With PET-OMat-S (machine-learned potential), we obtain for Pd2AuCu [P4/mmm] a lowest q = 0 optical phonon frequency ν_opt (minus sign if imaginary) of 105.3 cm^-1. With r2SCAN, we obtain for NbPt2 [Immm] (-0.8% biaxial strain in the (001) plane) a lowest q = 0 optical phonon frequency ν_opt (minus sign if imaginary) of 108.5 cm^-1. Calculations on Y2Ir3Ga [R-3m] with PET-OMat-S (machine-learned potential) yield a lowest q = 0 optical phonon frequency ν_opt (minus sign if imaginary) of 55.16 cm^-1. With PET-OMat-S+D3(BJ) (machine-learned potential), we obtain for TiSn3SSe7 [P3m1] a lowest q = 0 optical phonon frequency ν_opt (minus sign if imaginary) of 16.34 cm^-1. Calculations on Rb2CdO2 [I4/mmm] with PBEsol+D3 yield a lowest q = 0 optical phonon frequency ν_opt (minus sign if imaginary) of 50.22 cm^-1. Calculations on Tl2PdCl3Br [Amm2] with MACE-MPA-0 (machine-learned potential) yield a lowest q = 0 optical phonon frequency ν_opt (minus sign if imaginary) of 19.56 cm^-1. With EAM (force field), we obtain for Co2Cu2Al [I4/mmm] a lowest q = 0 optical phonon frequency ν_opt (minus sign if imaginary) of 134.7 cm^-1. With r2SCAN, we obtain for TaNb2Hg6In3 [Cmmm] (on the lattice of TaNb2Au6In3) a lowest q = 0 optical phonon frequency ν_opt (minus sign if imaginary) of 59.93 cm^-1. Calculations on WMo3N4 [P-3m1] with MACE-MPA-0 (machine-learned potential) yield a lowest q = 0 optical phonon frequency ν_opt (minus sign if imaginary) of 95.73 cm^-1. With rVV10, we obtain for C28H20N2O2S2 [P21/c] a lowest q = 0 optical phonon frequency ν_opt (minus sign if imaginary) of 29.78 cm^-1. Calculations on Ni7AuIn4 [P-6m2] with MACE-MPA-0 (machine-learned potential) yield a lowest q = 0 optical phonon frequency ν_opt (minus sign if imaginary) of -66.17 cm^-1. Calculations on MnPd2 [C2/m] with PBEsol (remark: not the ground state) yield a lowest q = 0 optical phonon frequency ν_opt (minus sign if imaginary) of 103.3 cm^-1.